Calculated properties

## HfNi4Pd (F-43m)
r2SCAN results
reflectance at a wavelength of 450 nm: 53 %
reflectance at a wavelength of 550 nm: 59 %
reflectance at a wavelength of 633 nm: 65 %
reflectance at a wavelength of 650 nm: 66 %

## SmMgTl (P$\bar{6}$2m, no. 189)
r2SCAN results
reflectance at a wavelength of 450 nm: 53 %
reflectance at a wavelength of 550 nm: 61 %
reflectance at a wavelength of 633 nm: 57 %
reflectance at a wavelength of 650 nm: 57 %

## Hf2NiAl8 (P4/mmm)
r2SCAN results
reflectance at a wavelength of 450 nm: 53 %
reflectance at a wavelength of 550 nm: 51 %
reflectance at a wavelength of 633 nm: 51 %
reflectance at a wavelength of 650 nm: 51 %

## ThPd$_2$Ge$_2$ (I4/mmm, no. 139)
r2SCAN results
reflectance at a wavelength of 450 nm: 38 %
reflectance at a wavelength of 550 nm: 51 %
reflectance at a wavelength of 633 nm: 50 %
reflectance at a wavelength of 650 nm: 49 %

## Sr2ScPd3Sb4 (P-4m2)
r2SCAN results
reflectance at a wavelength of 450 nm: 40 %
reflectance at a wavelength of 550 nm: 39 %
reflectance at a wavelength of 633 nm: 34 %
reflectance at a wavelength of 650 nm: 33 %

## La$_8$Zn$_2$Ga (C2/m, no. 12)
r2SCAN results
reflectance at a wavelength of 450 nm: 68 %
reflectance at a wavelength of 550 nm: 67 %
reflectance at a wavelength of 633 nm: 67 %
reflectance at a wavelength of 650 nm: 67 %

## AuCu3-type YIn$_3$ (Pm$\bar{3}$m, no. 221)
r2SCAN results
reflectance at a wavelength of 450 nm: 70 %
reflectance at a wavelength of 550 nm: 74 %
reflectance at a wavelength of 633 nm: 72 %
reflectance at a wavelength of 650 nm: 71 %

## Mg4IrAu3 (P4/mmm)
r2SCAN results
reflectance at a wavelength of 450 nm: 73 %
reflectance at a wavelength of 550 nm: 76 %
reflectance at a wavelength of 633 nm: 79 %
reflectance at a wavelength of 650 nm: 79 %

## DyZn$_3$ (Pnma, no. 62)
r2SCAN results
reflectance at a wavelength of 450 nm: 54 %
reflectance at a wavelength of 550 nm: 54 %
reflectance at a wavelength of 633 nm: 56 %
reflectance at a wavelength of 650 nm: 56 %

## La$_4$C$_5$ (Pbam, no. 55)
r2SCAN results
reflectance at a wavelength of 450 nm: 28 %
reflectance at a wavelength of 550 nm: 34 %
reflectance at a wavelength of 633 nm: 34 %
reflectance at a wavelength of 650 nm: 34 %

## Th$_2$ScNi$_2$ (P4/mbm, no. 127)
r2SCAN results
reflectance at a wavelength of 450 nm: 54 %
reflectance at a wavelength of 550 nm: 58 %
reflectance at a wavelength of 633 nm: 61 %
reflectance at a wavelength of 650 nm: 62 %

## CsCl-type LaHg
r2SCAN results
reflectance at a wavelength of 450 nm: 52 %
reflectance at a wavelength of 550 nm: 70 %
reflectance at a wavelength of 633 nm: 62 %
reflectance at a wavelength of 650 nm: 61 %

## YZrRu2 (P4/mmm)
r2SCAN results
reflectance at a wavelength of 450 nm: 44 %
reflectance at a wavelength of 550 nm: 47 %
reflectance at a wavelength of 633 nm: 53 %
reflectance at a wavelength of 650 nm: 54 %

## Ca$_2$AgAu$_4$Si$_3$ (P$\bar{4}$m2, no. 115)
r2SCAN results
reflectance at a wavelength of 450 nm: 54 %
reflectance at a wavelength of 550 nm: 56 %
reflectance at a wavelength of 633 nm: 57 %
reflectance at a wavelength of 650 nm: 57 %

## Sc4Ni13C4 (Cmmm)
r2SCAN results
reflectance at a wavelength of 450 nm: 49 %
reflectance at a wavelength of 550 nm: 53 %
reflectance at a wavelength of 633 nm: 56 %
reflectance at a wavelength of 650 nm: 56 %

## Pd8Cu2Al (C2/m)
r2SCAN results
reflectance at a wavelength of 450 nm: 58 %
reflectance at a wavelength of 550 nm: 62 %
reflectance at a wavelength of 633 nm: 65 %
reflectance at a wavelength of 650 nm: 66 %